Simulation summary

At the r2SCAN+rVV10 level, CsDy5S8 (C2/m) shows a volume of the conventional unit cell of 749.0 Å³, a number of formula units Z of 2 and a volume per atom of 26.75 Å³.

According to LDA, AuLaOS (Cmme) has a volume of the conventional unit cell of 293.0 Å³ and a number of atoms in the cell of 16.

At the r2SCAN+rVV10 level, RbZr2OTe2 (P-3m1) shows a volume of the conventional unit cell of 143.1 Å³ and a number of atoms in the cell of 6.

At the r²SCAN level, K₂BF₆ (Cm) shows a volume of the conventional unit cell of 262.0 Å³, a number of atoms in the cell of 18 and a volume per atom of 14.56 Å³.

At the r2SCAN+rVV10 level, AsTe₅ (P3̄m1) shows a volume of the conventional unit cell of 178.0 Å³ and a number of formula units Z of 1.

At the PBEsol level, Au₂GeSSe₂ (Cmc2₁) shows a volume of the conventional unit cell (Z = 4) of 627.9 Å³.

At the r2SCAN+rVV10 level, Mn(SCN)₂·4H₂O (P2₁/c) shows a volume of the conventional unit cell (Z = 2) of 459.4 Å³.

At the PBE+D3(BJ) level, Mo2S3Se (P3m1) shows a volume of the conventional unit cell (6 atoms) of 107.0 Å³.

At the r2SCAN+rVV10 level, MoCsSb (P6₃/m) shows a volume of the conventional unit cell of 638.3 Å³ and a number of atoms in the cell of 18.

At the r²SCAN level, Ag₄Pd₅Sm (P4̄m2) shows a volume of the conventional unit cell (Z = 2) of 339.0 Å³.

According to MACE-MPA-0 (machine-learned potential), NbCdO₃ (R3̄) has a volume of the conventional unit cell (hexagonal axes) of 472.6 Å³ and a number of atoms in the cell of 30.

At the PBE level, GaIn₃N₄ (P4̄3m) shows a volume of the conventional unit cell of 119.2 Å³ and a number of formula units Z of 1.

According to r²SCAN, Ag₂MgCa₂ (P4/mbm) has a volume of the conventional unit cell (10 atoms) of 257.9 Å³.

At the PBEsol level, Mg2SiO4 (I-42d) shows a volume of the conventional unit cell of 308.1 Å³ and a number of atoms in the cell of 28.

At the MACE-MPA-0 (machine-learned potential) level, Pt₂CoRh (R3̄m) shows a volume of the conventional unit cell (hexagonal axes, 12 atoms) of 172.7 Å³ and a volume per atom of 14.39 Å³.

According to r²SCAN, TiHfLaLiO₆ (F4̄3m) has a volume of the conventional unit cell (Z = 4) of 498.8 Å³.

At the HSE03 level, AlGaPd₂Co₂Re₂ (P4̄m2) shows a volume of the conventional unit cell of 110.9 Å³ and a number of formula units Z of 1.

At the r²SCAN level, TaIn₅La₃O₁₄ (P321) shows a volume of the conventional unit cell of 349.4 Å³, a number of formula units Z of 1 and a volume per atom of 15.19 Å³.

According to r²SCAN, Ag₂NiCo₂Rh (P1) has a volume of the conventional unit cell (Z = 2) of 163.8 Å³ and a volume per atom of 13.65 Å³.

At the r2SCAN+rVV10 level, NiIrW₂ (Pmmm) shows a volume of the conventional unit cell (Z = 1) of 55.87 Å³.

At the PBEsol level, MgCa₃ (Cmcm) shows a volume of the conventional unit cell of 580.3 Å³, a number of atoms in the cell of 16 and a volume per atom of 36.27 Å³.

At the PBE level, NiBO3 (R-3) shows a volume of the conventional unit cell (hexagonal axes, Z = 6) of 254.7 Å³.

According to PBEsol, BaIrSi (P4/nmm) has a volume of the conventional unit cell of 161.0 Å³, a number of atoms in the cell of 6 and a volume per atom of 26.83 Å³.

According to r²SCAN, Sr2SeS (R-3m) has a volume of the conventional unit cell (hexagonal axes, 12 atoms) of 350.0 Å³.